Calculated properties

With DFT (r2SCAN), we obtain for Hf2Cu4ZnAl (P-3m1) a free-carrier plasma frequency of 3.57 eV, a root-mean-square Fermi velocity of 4.51 ×10⁵ m/s, a ρλ of 19.1 ×10⁻¹⁶ Ω m², a smallest intraband plasma frequency of 2.46 eV, a largest intraband plasma frequency of 4.01 eV and a product of bulk resistivity and mean free path (ρ_0λ) along the optimal axis of 16.0 ×10⁻¹⁶ Ω m².
With DFT (r2SCAN), we obtain for the orthorhombic LiCa2InGe2 (101) surface (Pnma) (outermost layer Li, subsurface LiGe) a work function φ of 3.47 eV.
Calculations on Sr3Pa2ZrN6 (C2/m) with DFT (r2SCAN) yield a 2p-projected electron count per N site in the occupied bands of 4.1 and an occupied N 2p band center relative to the Fermi level of -3.69 eV.
Calculations on orthorhombic Sc2GaSi (Amm2) with DFT (r2SCAN) yield an unscreened Drude plasma energy of 3.61 eV, a lowest unscreened intraband plasma energy over electric-field directions of 2.17 eV, a first (lowest) plasmon energy of 15.11 eV, a solar absorptance of an opaque sample of 51 %, a visible light transmittance of a 10 nm film of 28 % and a hyperbolic window width of 0.00 eV.